PBEsol+DMFT gives NbFeNi2 intermetallic in I4/mmm an electronic heat capacity coefficient γ of 36.608 mJ/(mol K²).
PBEsol+DMFT gives PtNiAl2 intermetallic in I-4m2 an electronic heat capacity coefficient γ of 2.448 mJ/(mol K²).
PBEsol+DMFT predicts that a thin (100)-oriented layer of Zr2Co2Sn intermetallic (film thickness ~11 Å, plane indexed on the ordered lattice, Ir replacing the outermost Co atoms) has an electronic heat capacity coefficient γ of 8.350 mJ/(mol K²).
PBEsol+DMFT predicts that TiCoSi in P4/nmm has an electronic heat capacity coefficient γ of 8.151 mJ/(mol K²).
PBEsol+DMFT gives Ni2NbTe2Se in P21/m an electronic heat capacity coefficient γ of 8.298 mJ/(mol K²).
PBEsol+DMFT predicts that 2H-VTe2 in P63/mmc has an electronic heat capacity coefficient γ of 22.095 mJ/(mol K²).
PBEsol+DMFT predicts that Ta2Co in I4/mcm has an electronic heat capacity coefficient γ of 5.763 mJ/(mol K²).
PBEsol+DMFT gives niobium silicide (Nb2Si) in I4/mcm an electronic heat capacity coefficient γ of 4.812 mJ/(mol K²).
PBEsol+DMFT predicts that SrRuP in P4/nmm (-0.8% biaxial strain in the (001) plane) has an electronic heat capacity coefficient γ of 4.338 mJ/(mol K²).
PBEsol+DMFT gives MoCo5Pt6 intermetallic in Immm an electronic heat capacity coefficient γ of 164.5 mJ/(mol K²).
PBEsol+DMFT gives T′-La2CuO4 in I4/mmm (+1% biaxial strain in the (110) plane) (remark: doubtful: the run may have ended in a false, metastable or unconverged electronic or spin state) an electronic heat capacity coefficient γ of 2.576 mJ/(mol K²).
PBEsol+DMFT predicts that Pd2Pt3Ni2 intermetallic in Fmm2 has an electronic heat capacity coefficient γ of 47.894 mJ/(mol K²).
PBEsol+DMFT gives Co9ZnGa2 intermetallic in P4/mmm an electronic heat capacity coefficient γ of 171.4 mJ/(mol K²).
PBEsol+DMFT gives Hf2Mo3 intermetallic in R-3m an electronic heat capacity coefficient γ of 11.810 mJ/(mol K²).
PBEsol+DMFT predicts that the (11-20) surface plane of scandium nickel antimonide (ScNi2Sb) in P63/mmc (thickness t = 10.5 Å) has an electronic heat capacity coefficient γ of 7.788 mJ/(mol K²).
PBEsol+DMFT predicts that MoIr2Co intermetallic in Ama2 has an electronic heat capacity coefficient γ of 11.180 mJ/(mol K²).
PBEsol+DMFT gives molybdenum iridium germanide (MoIrGe) in F-43m an electronic heat capacity coefficient γ of 7.668 mJ/(mol K²).
PBEsol+DMFT predicts that calcium palladium arsenide (CaPdAs) in Amm2 has an electronic heat capacity coefficient γ of 3.105 mJ/(mol K²).
PBEsol+DMFT predicts that NiIr3Ga4 intermetallic in Im-3m has an electronic heat capacity coefficient γ of 10.248 mJ/(mol K²).
PBEsol+DMFT predicts that Ti6C3S2 in C2/m (+1% biaxial strain in the (100) plane) has an electronic heat capacity coefficient γ of 12.63 mJ/(mol K²).
PBEsol+DMFT predicts that zirconium titanium hafnium nitride (ZrTiHfN3) in Imm2 has an electronic heat capacity coefficient γ of 6.048 mJ/(mol K²).
PBEsol+DMFT gives PdNiSb4 in P21/c an electronic heat capacity coefficient γ of 4.782 mJ/(mol K²).
PBEsol+DMFT predicts that LaRuPbSi in P21/m has an electronic heat capacity coefficient γ of 4.056 mJ/(mol K²).
PBEsol+DMFT gives LaYRhCu in F-43m an electronic heat capacity coefficient γ of 6.524 mJ/(mol K²).